DFT results

crystal & space group & case & functional & change in net spin moment caused by a single vacancy [Bohr magnetons] \\
\hline
Zr$_{26}$Pd$_{21}$Cu$_5$Sn$_{26}$ & R3 & neutral Zr monovacancy (V$_{Zr}$) & DFT (r2SCAN) & 0.00 \\